Calculated properties

Crystal & Space group & Functional & Result \\
\hline
SrInAlS4 & Cmcm & r2SCAN+rVV10 & distance to the convex hull 97 meV atom⁻¹; atomisation energy per atom 4.35 eV atom⁻¹; volumetric mass density 3.29 g/cm3 \\
RbBiIF3 & C2/m & r2SCAN & distance to the convex hull 25 meV atom⁻¹; atomisation energy per atom 3.46 eV atom⁻¹; volumetric mass density 5.45 g/cm3; spin-orbit-corrected formation energy per atom -2.218 eV atom⁻¹ \\
monoclinic rubidium lead indium chloride RbPb$_{2}$InCl$_{8}$ & P2/m & r2SCAN+rVV10 & distance to the convex hull 88 meV atom⁻¹; atomisation energy per atom 3.22 eV atom⁻¹; volumetric mass density 4.05 g/cm3; spin-orbit-corrected formation energy per atom -1.488 eV atom⁻¹ \\
monoclinic rubidium bismuth plutonium sulfide Rb$_{2}$BiPuS$_{4}$ & P2/m & r2SCAN+rVV10 & distance to the convex hull 0.0 meV atom⁻¹; atomisation energy per atom 3.98 eV atom⁻¹; volumetric mass density 5.50 g/cm3; spin-orbit-corrected formation energy per atom -1.391 eV atom⁻¹ \\